compound; space group; theory; result
Co₃Sn₅Ge; C2/m; r²SCAN; "electrons per atom (filled shells, Ge 4s) 1.6; band centre from the Fermi level (filled shells, Ge 4s) -8.52 eV; electrons per atom (filled shells, Ge 4p) 2.6; band centre from the Fermi level (filled shells, Ge 4p) -3.23 eV"
La₂AgCuO₂Te₂; P4̄m2; r²SCAN; "electrons per atom (filled shells, Cu 3d) 9.9; band centre from the valence band top (filled shells, Cu 3d) -2.01 eV; electrons per atom (filled shells, O 2p) 4.7; band centre from the valence band top (filled shells, O 2p) -3.86 eV; electrons per atom (filled shells, Te 5s) 1.7; band centre from the valence band top (filled shells, Te 5s) -11.45 eV"
AgAu₆Ga; Amm2; r²SCAN; "electrons per atom (filled shells, Ga 4p) 2.5; band centre from the Fermi level (filled shells, Ga 4p) -4.04 eV"
Tl₄Br₃Cl; P2/c; r²SCAN+rVV10; "electrons per atom (filled shells, Tl 6s) 1.9; band centre from the valence band top (filled shells, Tl 6s) -3.88 eV; electrons per atom (filled shells, Tl 6p) 0.8; electrons per atom (filled shells, Br 4p) 5.4; band centre from the valence band top (filled shells, Br 4p) -2.04 eV; electrons per atom (filled shells, Cl 3p) 5.4"
C₄H₁₂Cu₃N₂₀; P1̄; r²SCAN+rVV10; "electrons per atom (filled shells, Cu 3d) 9.3; band centre from the valence band top (filled shells, Cu 3d) -2.37 eV; electrons per atom (filled shells, C 2p) 3.0; band centre from the valence band top (filled shells, C 2p) -5.57 eV; electrons per atom (filled shells, N 2p) 3.3; band centre from the valence band top (filled shells, N 2p) -5.37 eV"
Ba₈PdPt₂Au; P2/m; r²SCAN; "electrons per atom (filled shells, Au 5d) 9.8; band centre from the Fermi level (filled shells, Au 5d) -4.88 eV"
ScPt2Si3; C2/m; r²SCAN; "electrons per atom (filled shells, Sc 3d) 1.9; band centre from the Fermi level (filled shells, Sc 3d) -2.18 eV; electrons per atom (filled shells, Pt 5d) 8.9; band centre from the Fermi level (filled shells, Pt 5d) -4.88 eV; electrons per atom (filled shells, Si 3p) 2.9; band centre from the Fermi level (filled shells, Si 3p) -4.35 eV"
Pb₅Bi₂Se₂S₆; P3̄m1; r²SCAN+rVV10; "electrons per atom (filled shells, Pb 6s) 1.9; band centre from the valence band top (filled shells, Pb 6s) -7.33 eV; electrons per atom (filled shells, Pb 6p) 1.5; electrons per atom (filled shells, Bi 6s) 2.0; band centre from the valence band top (filled shells, Bi 6s) -10.56 eV; electrons per atom (filled shells, Bi 6p) 2.3"